{"formula": "ZrGeTe", "sg": "Cmcm", "xc": "PBE", "unit cell volume (Z = 4) [Å³]": 319.0, "volume per atom [Å³]": 26.58}
{"formula": "LuBi2O4Cl", "sg": "P4/mmm", "xc": "PBE+U", "cell volume (8 atoms) [Å³]": 135.8}
{"formula": "MgCd3Ga5", "sg": "Fmm2", "xc": "PET-OMat-S (machine-learned potential)", "volume of the unit cell [Å³]": 743.3, "number of formula units Z": 4}
{"formula": "B5N3P2", "sg": "Cm", "xc": "HSE06", "unit cell volume [Å³]": 199.1, "number of atoms in the cell": 20}
{"formula": "TaSbO5", "sg": "Pmc21", "xc": "PBEsol", "remark": "doubtful: a reported test of magnetic order or of stability may not show what is said of it", "unit cell volume (Z = 2) [Å³]": 192.9}
{"formula": "MgIrSb", "sg": "F-43m", "xc": "r2SCAN", "cell volume V [Å³]": 240.2, "number of formula units Z": 4}
{"formula": "SrMgPF", "sg": "R-3m", "xc": "r2SCAN", "cell volume (hexagonal axes) [Å³]": 988.8, "number of formula units Z": 12}
{"formula": "BaHfP2O8", "sg": "C2/m", "xc": "PBEsol", "unit-cell volume (24 atoms) [Å³]": 353.8, "volume per atom [Å³]": 14.74}